DFT results

HSE06 run on La₂Ge₂Se (R-3m), 6 GPa finished: lowest optical phonon at the zone centre (negative if imaginary) = 104.9 cm⁻¹
PBEsol run on MgCd2Hg2Te5 (Imm2) finished: lowest optical phonon at the zone centre (negative if imaginary) = 20.10 cm⁻¹, mean lattice thermal conductivity at 300 K with a single isotope of each element = 1.345 W/(m K)
PET-OMat-S (machine-learned potential) run on ZrMoSi2 (P21/m) (remark: doubtful: it relaxed to a cell whose proportions differ from the given one's by over 8%) finished: lowest optical phonon at the zone centre (negative if imaginary) = 143.3 cm⁻¹
PET-MAD-S 1.6 (machine-learned potential) run on YAlCO (P6₃mc) finished: lowest optical phonon at the zone centre (negative if imaginary) = 104.2 cm⁻¹, mean lattice thermal conductivity at 300 K = 18.61 W/(m K), lattice thermal conductivity across the c axis at 300 K = 18.46 W/(m K), lattice thermal conductivity along the c axis at 300 K = 18.90 W/(m K), mean lattice thermal conductivity at 300 K with a single isotope of each element = 18.62 W/(m K)
r2SCAN run on Ti₅MoCo₄ (P4/mmm), (110) biaxial strain, ε = +1.5% finished: lowest optical phonon at the zone centre (negative if imaginary) = 58.68 cm⁻¹
HSE06 run on PdZn₂ (P-3m1) finished: lowest optical phonon at the zone centre (negative if imaginary) = 93.48 cm⁻¹
HSE06+D3 run on InSiS₃ (P-31m), +1% (0001) biaxial strain, out-of-plane dimension fixed finished: lowest optical phonon at the zone centre (negative if imaginary) = 54.35 cm⁻¹
PBEsol run on LiBaN (P4₂/mmc) finished: lowest optical phonon at the zone centre (negative if imaginary) = 86.64 cm⁻¹
PBEsol run on GdTeSe₂O (P4/nmm), sheared by +3.6% between the [100] and [001] axes finished: lowest optical phonon at the zone centre (negative if imaginary) = 35.06 cm⁻¹
r2SCAN run on NbWSiC₃ (P3m1), +1.6% (10-10) biaxial strain, out-of-plane dimension fixed finished: lowest optical phonon at the zone centre (negative if imaginary) = 91.75 cm⁻¹
PET-OMat-S (machine-learned potential) run on Y5Co4Cu (P4/mmm), on the lattice of Sc5Co4Cu finished: lowest optical phonon at the zone centre (negative if imaginary) = 53.96 cm⁻¹
PBEsol run on RuAg4 (R-3m) finished: lowest optical phonon at the zone centre (negative if imaginary) = 44.98 cm⁻¹